Calculated properties

Within r²SCAN, Mg2TiFeRh4 in P4/mmm, No. 123 is found to have a mean Bader charge (Mg) of 1.59 e, a mean Bader charge (Ti) of 1.51 e, a mean Bader charge (Fe) of 0.59 e and a mean Bader charge (Rh) of -1.32 e. GdAsTe in Pnma, No. 62 was studied in r²SCAN+rVV10, where its mean Bader charge (Gd) equals 1.67 e, its mean Bader charge (As) equals -0.62 e and its mean Bader charge (Te) equals -1.05 e. scandium sesquitelluride (Sc2Te3) in C2/m, No. 12 was studied in r²SCAN+rVV10, where its mean Bader charge (Sc) equals 1.69 e and its mean Bader charge (Te) equals -1.13 e. Cs4YNp3S8 in R-3m was studied in r²SCAN+rVV10, where its mean Bader charge (Cs) equals 0.78 e, its mean Bader charge (Y) equals 2.03 e, its mean Bader charge (Np) equals 1.88 e and its mean Bader charge (S) equals -1.35 e. Within r²SCAN, MgCu3 in I4/mmm, No. 139 is found to have a mean Bader charge (Mg) of 1.58 e and a mean Bader charge (Cu) of -0.53 e. Within r²SCAN, CeMo2Si2C in P4/mmm, No. 123 is found to have a mean Bader charge (Ce) of 1.55 e, a mean Bader charge (Mo) of 0.61 e, a mean Bader charge (Si) of -0.65 e and a mean Bader charge (C) of -1.48 e. Within r²SCAN, ThAu2Si2 in I4/mmm, No. 139 is found to have a mean Bader charge (Th) of 1.91 e, a mean Bader charge (Au) of -0.96 e and a mean Bader charge (Si) of 0.01 e. Within r²SCAN, TbRuSi in Pnma, No. 62 is found to have a mean Bader charge (Tb) of 1.47 e, a mean Bader charge (Ru) of -1.19 e and a mean Bader charge (Si) of -0.28 e.